DFT results

When MgPd$_{6}$Cu$_{2}$ (P4$_{2}$/mnm) is calculated with DFT (r2SCAN), the 300 K resistivity of 8-nm-wide square nanowires calculated with the r²SCAN functional is 22.3 μΩ·cm. We ran DFT (r2SCAN) on Sc$_{3}$S$_{4}$ (I4/mmm) and found that its 300 K resistivity of 8-nm-wide square nanowires calculated with the r²SCAN functional is 40.4 μΩ·cm.